Formula & Symmetry & Case & Functional & Remark & Result \\
\hline
sphalerite ZnTe & - & (111) in-plane biaxial strain of +0.75% & GGA-PBEsol & - & E$_{strain}$ 0.880 meV/atom; ⟨σ$_{∥}$⟩ (tension positive) 0.762 GPa \\
α-PbO2-type GeO2 & Pbcn & +3% shear strain between [010] and [100] & r2SCAN+D3(BJ)-ATM & - & E$_{strain}$ 4.601 meV/atom; shearing stress (τ) 5.395 GPa \\
rock-salt BaO & Fm-3m & -2.4% biaxial strain in the (001) plane & optB88-vdW & - & E$_{strain}$ 13.57 meV/atom; ⟨σ$_{∥}$⟩ (tension positive) -4.356 GPa \\
ordered Hf$_{0.75}$Zr$_{0.25}$Sb$_{0.5}$As$_{0.5}$ & #164 & (10$\bar{1}$0) in-plane biaxial strain of +1.5% & r²SCAN & - & E$_{strain}$ 5.571 meV/atom; ⟨σ$_{∥}$⟩ (tension positive) 2.787 GPa \\
AgCuSnTe$_{3}$ & #11 & +1.6% [100] uniaxial strain, lateral dimensions fixed & SevenNet-l3i5 (machine-learned potential) & - & E$_{strain}$ 1.196 meV/atom; σ (uniaxial, tension positive) 0.871 GPa \\
In$_{3}$Al$_{3}$Sb$_{2}$As$_{4}$ & #156 & -3% biaxial strain in (11$\bar{2}$0), no Poisson relaxation & MACE-MPA-0 (machine-learned potential) & - & E$_{strain}$ 22.12 meV/atom; ⟨σ$_{∥}$⟩ (tension positive) -4.452 GPa \\
cubic InP & #216 & uniaxial strain ∥ [110]: +2.4% & r²SCAN & - & E$_{strain}$ 4.118 meV/atom; σ (uniaxial, tension positive) 2.119 GPa \\
ZnIn$_{2}$Se$_{4}$ & #111 & (001) in-plane biaxial strain of -1% & r2SCAN+D4 & - & E$_{strain}$ 0.928 meV/atom; ⟨σ$_{∥}$⟩ (tension positive) -0.558 GPa \\
PdSn$_{3}$ & #64 & (100) in-plane biaxial strain of +1% & r²SCAN & doubtful & E$_{strain}$ 2.145 meV/atom \\
TiFe$_{3}$Al$_{2}$ & #123 & -3.6% biaxial strain in (001), no Poisson relaxation & PET-OMat-S (machine-learned potential) & - & E$_{strain}$ 40.10 meV/atom; ⟨σ$_{∥}$⟩ (tension positive) -16.03 GPa \\
WNi$_{3}$ & #194 & (11$\bar{2}$0) in-plane biaxial strain of +3.6% & MEAM (force field) & - & E$_{strain}$ 42.85 meV/atom; ⟨σ$_{∥}$⟩ (tension positive) 16.34 GPa \\
Co$_{2}$ZrGe$_{2}$ & #139 & +1.6% biaxial strain in (110), no Poisson relaxation & PET-OMat-S (machine-learned potential) & - & E$_{strain}$ 8.302 meV/atom; ⟨σ$_{∥}$⟩ (tension positive) 5.470 GPa \\